r2SCAN meta-GGA run on monoclinic Na3Ce2InS6 [C2/m] finished: principal EFG component V_zz at the In site = -1.27 ×10²¹ V/m², (V_xx − V_yy)/V_zz at the In site = 0.12, In NQCC (absolute value) = 23.8 MHz, max. NQR freq. (In) = 3.96 MHz
r2SCAN meta-GGA run on monoclinic Cs2Au2Cd3 [C2/m] finished: principal EFG component V_zz at the Cs site = -13.2 ×10²¹ V/m², (V_xx − V_yy)/V_zz at the Cs site = 0.39, Cs NQCC (absolute value) = 1.09 MHz, max. NQR freq. (Cs) = 0.231 MHz
r2SCAN+U run on CsSrNp2O7 [C2/m] finished: principal EFG component V_zz at the Sr site = -3.11 ×10²¹ V/m², (V_xx − V_yy)/V_zz at the Sr site = 0.02, Sr NQCC (absolute value) = 22.9 MHz, max. NQR freq. (Sr) = 3.82 MHz
r2SCAN meta-GGA run on orthorhombic Hf2ZnAl5 [Pbam] finished: principal EFG component V_zz at the Zn site = 3.71 ×10²¹ V/m², (V_xx − V_yy)/V_zz at the Zn site = 0.03, Zn NQCC (absolute value) = 10.9 MHz, max. NQR freq. (Zn) = 3.28 MHz
r2SCAN+rVV10 run on YAuSnTe3 [Cmcm] finished: principal EFG component V_zz at the Y site = -3.42 ×10²¹ V/m², (V_xx − V_yy)/V_zz at the Y site = 0.47, principal EFG component V_zz at the Sn site = 4.82 ×10²¹ V/m², (V_xx − V_yy)/V_zz at the Sn site = 0.35
r2SCAN meta-GGA run on tetragonal Ti2NiAl [I4/mmm] finished: principal EFG component V_zz at the Ni site = 1.99 ×10²¹ V/m², (V_xx − V_yy)/V_zz at the Ni site = 0.00, Ni NQCC (absolute value) = 7.79 MHz, max. NQR freq. (Ni) = 3.89 MHz, principal EFG component V_zz at the Al site = 0.08 ×10²¹ V/m², (V_xx − V_yy)/V_zz at the Al site = 0.00
r2SCAN meta-GGA run on monoclinic Ba2Ga5Sn3 [C2/c] finished: principal EFG component V_zz at the Ba site = -2.06 ×10²¹ V/m², (V_xx − V_yy)/V_zz at the Ba site = 0.31, Ba NQCC (absolute value) = 11.7 MHz, max. NQR freq. (Ba) = 5.96 MHz
r2SCAN meta-GGA run on tetragonal LaFeRuP2 [I-4m2] finished: principal EFG component V_zz at the La site = -5.57 ×10²¹ V/m², (V_xx − V_yy)/V_zz at the La site = 0.03, La NQCC (absolute value) = 27.8 MHz, max. NQR freq. (La) = 5.95 MHz, principal EFG component V_zz at the Fe site = 0.92 ×10²¹ V/m², (V_xx − V_yy)/V_zz at the Fe site = 0.08